At the r2SCAN level, LiKN2H4S2O6 (P21) shows a vibrational entropy (50 K) of 30 J/(mol K), a vibrational entropy (100 K) of 86 J/(mol K), a vibrational entropy (200 K) of 181 J/(mol K), a vibrational entropy (298 K) of 258 J/(mol K), a vibrational entropy (600 K) of 440 J/(mol K) and a vibrational entropy (1000 K) of 605 J/(mol K).
According to r2SCAN, gallium antimonate (GaSbO4) (I41md) has a vibrational entropy (50 K) of 3.6 J/(mol K), a vibrational entropy (100 K) of 18.6 J/(mol K), a vibrational entropy (200 K) of 58.8 J/(mol K), a vibrational entropy (298 K) of 96.6 J/(mol K), a vibrational entropy (600 K) of 183.0 J/(mol K) and a vibrational entropy (1000 K) of 255.0 J/(mol K).
According to r2SCAN, LaRu3B2 (P6/mmm) has a vibrational entropy (50 K) of 18.0 J/(mol K), a vibrational entropy (100 K) of 55.2 J/(mol K), a vibrational entropy (200 K) of 119.4 J/(mol K), a vibrational entropy (298 K) of 167.4 J/(mol K), a vibrational entropy (600 K) of 263.4 J/(mol K) and a vibrational entropy (1000 K) of 337.8 J/(mol K).
According to r2SCAN+U, CoCO3 (R-3c) has a vibrational entropy (50 K) of 2.5 J/(mol K), a vibrational entropy (100 K) of 15.0 J/(mol K), a vibrational entropy (200 K) of 46.5 J/(mol K), a vibrational entropy (298 K) of 73.5 J/(mol K), a vibrational entropy (600 K) of 137.0 J/(mol K) and a vibrational entropy (1000 K) of 192.5 J/(mol K). In the lab, it shows a standard entropy of 21.2 cal/(mol K) (MgCO3 type, 298 K).
According to r2SCAN, PtFeZr2Sb2 (I-42d) has a vibrational entropy (50 K) of 16.2 J/(mol K), a vibrational entropy (100 K) of 61.2 J/(mol K), a vibrational entropy (200 K) of 141.0 J/(mol K), a vibrational entropy (298 K) of 195.6 J/(mol K), a vibrational entropy (600 K) of 297.0 J/(mol K) and a vibrational entropy (1000 K) of 372.6 J/(mol K).
According to r2SCAN, Ti6Si2B (P-62m) has a vibrational entropy (50 K) of 4.5 J/(mol K), a vibrational entropy (100 K) of 32.4 J/(mol K), a vibrational entropy (200 K) of 115.2 J/(mol K), a vibrational entropy (298 K) of 185.4 J/(mol K), a vibrational entropy (600 K) of 328.5 J/(mol K) and a vibrational entropy (1000 K) of 440.1 J/(mol K).
According to r2SCAN, niobium monosulfide (NbS) (P-6m2) has a vibrational entropy (50 K) of 2.0 J/(mol K), a vibrational entropy (100 K) of 11.2 J/(mol K), a vibrational entropy (200 K) of 32.0 J/(mol K), a vibrational entropy (298 K) of 48.6 J/(mol K), a vibrational entropy (600 K) of 81.0 J/(mol K) and a vibrational entropy (1000 K) of 106.0 J/(mol K).
According to r2SCAN+rVV10, Sr3Te2Se (Immm) has a vibrational entropy (50 K) of 41.4 J/(mol K), a vibrational entropy (100 K) of 112.2 J/(mol K), a vibrational entropy (200 K) of 205.2 J/(mol K), a vibrational entropy (298 K) of 263.4 J/(mol K), a vibrational entropy (600 K) of 366.6 J/(mol K) and a vibrational entropy (1000 K) of 442.8 J/(mol K).